DFT results

monoclinic Zn₂GeSiN₄ (space group Pc) by MACE-MPA-0 (machine-learned potential) → conventional cell volume 179.7 Å³, number of formula units Z 2
hexagonal Zn₃HoP₃ (space group P6₃/mmc) by DFT (r2SCAN) → conventional cell volume 268.4 Å³, number of formula units Z 2